Calculated properties

[DFT (PBEsol)] rock-salt InAs (Fm3̄m), N on the As site, substitution level 1/16 (remark: doubtful): substitution energy = 1.3 eV
[DFT (r2SCAN)] W₂FePt (P4/mmm): volume = 15 Å³/atom
[DFT (r2SCAN)] HfGe₂ (P6₂22): resistivity times mean free path along worst axis = 15.9 ×10⁻¹⁶ Ω m²
[r²SCAN+SOC] Ag4Hg3Sn2Se9 (P1) (remark: The undoped crystal's own electrons and holes change the coefficient by 10 μV/K or more up to 10¹⁸ per cm³ at 600 K and up to 10¹⁹ at 900 K, and the second set's often at heavier doping and lower temperature too. Those values, of which some even have their sign reversed, hang on the gap, and on giving electrons and holes the same relaxation time. r2SCAN usually makes a gap too narrow. HSE06 gives these bands a gap of 0.95 eV): undoped conductivity over relaxation time (300 K) = 6.7e-05 ×10¹⁸ per Ω m s, undoped conductivity over relaxation time (600 K) = 0.032 ×10¹⁸ per Ω m s, undoped conductivity over relaxation time (900 K) = 0.31 ×10¹⁸ per Ω m s
[DFT (r2SCAN)] Mg2RhAl3 (R-3m): theoretical band gap = 0.0 eV
[r²SCAN+U+rVV10] KCu₂MnCl₈ (P1̄): energy above hull = 58 meV/atom, density = 2.92 g/cm³
[hybrid DFT (HSE06)] TiFe₆Ge₄Si₂ (P6/mmm), uniaxial strain ∥ [11̄00]: +1.5%: spin polarisation near the Fermi level = 5.31 %
[r²SCAN+rVV10] C12H7F4I2NO (P-1): electron density of states mass = 3.2 m_e, effective density of conduction states at 300 K = 1.5e+20 per cm³, distance to the next conduction band = 0.15 eV, hole mass = 13 m_e, hole density of states mass = 13 m_e, effective density of valence states at 300 K = 1.1e+21 per cm³